Calculated properties

r2SCAN predicts that orthorhombic Fe6Ni5Zn [Cmmm, No. 65] has a V_zz(Zn) of -0.86 ×10²¹ V/m², an asymmetry parameter η of the Zn EFG tensor of 0.37, an absolute value of eQV_zz/h at the zinc nucleus of 2.53 MHz and a highest Zn NQR frequency of 0.738 MHz.